r2SCAN predicts that CFLa₂ (R3̄m, rhombohedral) has a field gradient Vzz (La) of 6.33 ×10²¹ V/m², a field gradient's asymmetry (La) of 0.00, a quadrupole coupling size (La) of 31.5 MHz, a highest NQR line (La) of 6.76 MHz, a field gradient Vzz (C) of 0.31 ×10²¹ V/m² and a field gradient's asymmetry (C) of 0.00.
r2SCAN+U predicts that barium cobaltite (BaCoO₃) (Cmcm, orthorhombic) has a field gradient Vzz (Ba) of 9.18 ×10²¹ V/m², a field gradient's asymmetry (Ba) of 0.96, a quadrupole coupling size (Ba) of 52.4 MHz, a highest NQR line (Ba) of 30.0 MHz, a field gradient Vzz (Co) of 8.86 ×10²¹ V/m² and a field gradient's asymmetry (Co) of 0.12.
r2SCAN+rVV10 gives CaSb₃Zn₃ (P6₃/m, hexagonal) a field gradient Vzz (Ca) of -0.99 ×10²¹ V/m², a field gradient's asymmetry (Ca) of 0.00, a quadrupole coupling size (Ca) of 0.974 MHz, a highest NQR line (Ca) of 0.209 MHz, a field gradient Vzz (Zn) of -1.05 ×10²¹ V/m² and a field gradient's asymmetry (Zn) of 0.44.
r2SCAN predicts that Au₅La₄Rh₂ (P2/m, monoclinic) has a field gradient Vzz (Rh) of -12.8 ×10²¹ V/m² and a field gradient's asymmetry (Rh) of 0.99.
r2SCAN gives LiTl2AgF8 (P-1) a field gradient Vzz (Ag) of 5.76 ×10²¹ V/m² and a field gradient's asymmetry (Ag) of 0.35.
r2SCAN+rVV10 gives AuBr₂Cs₄I (P2/m, monoclinic) a field gradient Vzz (I) of -0.85 ×10²¹ V/m², a field gradient's asymmetry (I) of 0.81, a quadrupole coupling size (I) of 14.1 MHz and a highest NQR line (I) of 3.86 MHz.
r2SCAN+U gives BHKO₉P₂V (P1̄, triclinic) a field gradient Vzz (B) of 0.35 ×10²¹ V/m², a field gradient's asymmetry (B) of 0.65, a quadrupole coupling size (B) of 0.341 MHz and a highest NQR line (B) of 0.182 MHz.
r2SCAN predicts that Ba6PdPt2Au (R3) has a field gradient Vzz (Pd) of -1.62 ×10²¹ V/m², a field gradient's asymmetry (Pd) of 0.00, a quadrupole coupling size (Pd) of 25.9 MHz and a highest NQR line (Pd) of 7.78 MHz.
r2SCAN predicts that Ba₂F₆Pt (Cmce, orthorhombic) has a field gradient Vzz (Ba) of 6.46 ×10²¹ V/m², a field gradient's asymmetry (Ba) of 0.35, a quadrupole coupling size (Ba) of 36.9 MHz and a highest NQR line (Ba) of 18.8 MHz.
r2SCAN predicts that Ga₃Ru₂Sr₂ (C2/m, monoclinic) has a field gradient Vzz (Sr) of -9.21 ×10²¹ V/m², a field gradient's asymmetry (Sr) of 0.39, a quadrupole coupling size (Sr) of 67.9 MHz, a highest NQR line (Sr) of 11.2 MHz, a field gradient Vzz (Ru) of -10.5 ×10²¹ V/m² and a field gradient's asymmetry (Ru) of 0.63.
r2SCAN predicts that Li2BaMg2Si2 (R-3m) has a field gradient Vzz (Si) of 0.93 ×10²¹ V/m² and a field gradient's asymmetry (Si) of 0.00.
r2SCAN gives BaPdSn₄ (Cmcm, orthorhombic) a field gradient Vzz (Ba) of -1.98 ×10²¹ V/m², a field gradient's asymmetry (Ba) of 0.25, a quadrupole coupling size (Ba) of 11.3 MHz, a highest NQR line (Ba) of 5.72 MHz, a field gradient Vzz (Pd) of 1.16 ×10²¹ V/m² and a field gradient's asymmetry (Pd) of 0.67.
r2SCAN+rVV10 gives C16H30Cl4N4O2U (P-1) a field gradient Vzz (U) of 73.3 ×10²¹ V/m², a field gradient's asymmetry (U) of 0.06, a field gradient Vzz (O) of 0.30 ×10²¹ V/m², a field gradient's asymmetry (O) of 0.30, a quadrupole coupling size (O) of 0.188 MHz and a highest NQR line (O) of 0.055 MHz.
r2SCAN+rVV10 predicts that GeTe (Pmmn) has a field gradient Vzz (Ge) of 0.95 ×10²¹ V/m², a field gradient's asymmetry (Ge) of 0.60, a quadrupole coupling size (Ge) of 4.50 MHz, a highest NQR line (Ge) of 0.727 MHz, a field gradient Vzz (Te) of 2.36 ×10²¹ V/m² and a field gradient's asymmetry (Te) of 0.91.
r2SCAN gives PdSn₆Y₂ (Cmmm, orthorhombic) a field gradient Vzz (Y) of 0.88 ×10²¹ V/m², a field gradient's asymmetry (Y) of 0.14, a field gradient Vzz (Pd) of 0.61 ×10²¹ V/m², a field gradient's asymmetry (Pd) of 0.91, a quadrupole coupling size (Pd) of 9.68 MHz and a highest NQR line (Pd) of 2.60 MHz.
r2SCAN gives Ge₃NiSm (Cmmm, orthorhombic) a field gradient Vzz (Ni) of -3.81 ×10²¹ V/m², a field gradient's asymmetry (Ni) of 0.01, a quadrupole coupling size (Ni) of 14.9 MHz and a highest NQR line (Ni) of 7.47 MHz.
r2SCAN+rVV10 predicts that AgSrTe₃V (P2₁/m, monoclinic) has a field gradient Vzz (V) of 1.51 ×10²¹ V/m², a field gradient's asymmetry (V) of 0.57, a quadrupole coupling size (V) of 1.90 MHz and a highest NQR line (V) of 0.393 MHz.
r2SCAN+rVV10 predicts that Ag₂Br₂ILi (Cmc2₁, orthorhombic) has a field gradient Vzz (I) of -13.0 ×10²¹ V/m², a field gradient's asymmetry (I) of 0.21, a quadrupole coupling size (I) of 216 MHz, a highest NQR line (I) of 64.1 MHz, a field gradient Vzz (Br) of -7.78 ×10²¹ V/m² and a field gradient's asymmetry (Br) of 0.46.
r2SCAN+rVV10 predicts that Ag₃Bi₃Se₈Ti (R3̄m, rhombohedral) has a field gradient Vzz (Ti) of -0.171 ×10²¹ V/m², a field gradient's asymmetry (Ti) of 0.00, a quadrupole coupling size (Ti) of 1.02 MHz and a highest NQR line (Ti) of 0.218 MHz.
r2SCAN+U+rVV10 gives Br₆MoRbTl₂ (P2₁/c, monoclinic) a field gradient Vzz (Rb) of 3.10 ×10²¹ V/m², a field gradient's asymmetry (Rb) of 0.57, a quadrupole coupling size (Rb) of 10.0 MHz, a highest NQR line (Rb) of 5.27 MHz, a field gradient Vzz (Tl) of 4.96 ×10²¹ V/m² and a field gradient's asymmetry (Tl) of 0.41.
r2SCAN+rVV10 gives Na₂Po₂Zn (Ibam, orthorhombic) a field gradient Vzz (Na) of -0.39 ×10²¹ V/m², a field gradient's asymmetry (Na) of 0.64, a quadrupole coupling size (Na) of 0.971 MHz, a highest NQR line (Na) of 0.518 MHz, a field gradient Vzz (Zn) of 0.69 ×10²¹ V/m² and a field gradient's asymmetry (Zn) of 0.52.
r2SCAN gives Na2UO4 (Pbca) a field gradient Vzz (Na) of 0.37 ×10²¹ V/m², a field gradient's asymmetry (Na) of 0.76, a quadrupole coupling size (Na) of 0.937 MHz, a highest NQR line (Na) of 0.512 MHz, a field gradient Vzz (U) of 44.2 ×10²¹ V/m² and a field gradient's asymmetry (U) of 0.33.
r2SCAN+rVV10 predicts that BaGaSrZn (R3m, rhombohedral) has a field gradient Vzz (Ga) of 2.03 ×10²¹ V/m², a field gradient's asymmetry (Ga) of 0.00, a quadrupole coupling size (Ga) of 8.39 MHz and a highest NQR line (Ga) of 4.19 MHz.
r2SCAN gives CuGe₄Hf₂ (Cmcm, orthorhombic) a field gradient Vzz (Cu) of 1.51 ×10²¹ V/m², a field gradient's asymmetry (Cu) of 0.01, a quadrupole coupling size (Cu) of 8.03 MHz and a highest NQR line (Cu) of 4.02 MHz.
r2SCAN predicts that AgGa₄La₂Zn₃ (P4̄m2, tetragonal) has a field gradient Vzz (La) of 5.25 ×10²¹ V/m², a field gradient's asymmetry (La) of 0.35, a quadrupole coupling size (La) of 26.1 MHz, a highest NQR line (La) of 5.53 MHz, a field gradient Vzz (Ag) of -3.81 ×10²¹ V/m² and a field gradient's asymmetry (Ag) of 0.00.
r2SCAN gives Cu₄Ge₄Sc₂Zr (Immm, orthorhombic) a field gradient Vzz (Sc) of 1.26 ×10²¹ V/m², a field gradient's asymmetry (Sc) of 0.07, a quadrupole coupling size (Sc) of 6.70 MHz, a highest NQR line (Sc) of 1.44 MHz, a field gradient Vzz (Zr) of 2.71 ×10²¹ V/m² and a field gradient's asymmetry (Zr) of 0.30.
r2SCAN+rVV10 gives Rb₃S₆Sn₂U (C2/m, monoclinic) a field gradient Vzz (Sn) of -0.65 ×10²¹ V/m² and a field gradient's asymmetry (Sn) of 0.71.
r2SCAN predicts that GaInSn₆ (P4/mmm, tetragonal) has a field gradient Vzz (In) of -2.21 ×10²¹ V/m², a field gradient's asymmetry (In) of 0.00, a quadrupole coupling size (In) of 41.3 MHz, a highest NQR line (In) of 6.88 MHz, a field gradient Vzz (Ga) of -1.63 ×10²¹ V/m² and a field gradient's asymmetry (Ga) of 0.00.
r2SCAN gives Cd₂Fr₂O₃ (C2/m, monoclinic) a field gradient Vzz (Fr) of -20.4 ×10²¹ V/m², a field gradient's asymmetry (Fr) of 0.99, a field gradient Vzz (Cd) of 11.5 ×10²¹ V/m² and a field gradient's asymmetry (Cd) of 0.06.
r2SCAN+U gives RbCdPuBr6 (P-31c) a field gradient Vzz (Rb) of -1.20 ×10²¹ V/m², a field gradient's asymmetry (Rb) of 0.20, a quadrupole coupling size (Rb) of 3.87 MHz, a highest NQR line (Rb) of 1.95 MHz, a field gradient Vzz (Cd) of -0.46 ×10²¹ V/m² and a field gradient's asymmetry (Cd) of 0.83.
r2SCAN+rVV10 gives As₄Cd₂GeSn (I4̄, tetragonal) a field gradient Vzz (As) of -15.8 ×10²¹ V/m², a field gradient's asymmetry (As) of 0.77, a quadrupole coupling size (As) of 119 MHz and a highest NQR line (As) of 65.1 MHz.
r2SCAN predicts that K₂O₃Ru (P6₃/m, hexagonal) has a field gradient Vzz (Ru) of -9.07 ×10²¹ V/m², a field gradient's asymmetry (Ru) of 0.00, a quadrupole coupling size (Ru) of 101 MHz, a highest NQR line (Ru) of 30.3 MHz, a field gradient Vzz (O) of 3.95 ×10²¹ V/m² and a field gradient's asymmetry (O) of 0.24.